First-principles data

Q: What does DFT (r2SCAN) give for La₂Pd₄Zn₃Sn (P-4m2)?
A: The lanthanum 5d occupation number per atom is 2.1, the centroid of the occupied La 5d PDOS (EF = 0) is -2.39 eV, the lanthanum 4f occupation number per atom is 0.2, the centroid of the occupied La 4f PDOS (EF = 0) is -1.83 eV, the palladium 4d occupation number per atom is 9.4 and the centroid of the occupied Pd 4d PDOS (EF = 0) is -3.21 eV.